- Pb₂OsO₆ (space group P2₁/c): r2SCAN abs. cross section per particle volume (small sphere in water, 400–700 nm) 23 μm²/μm³, abs. cross section per particle volume (small sphere in water, 700–1350 nm) 8.2 μm²/μm³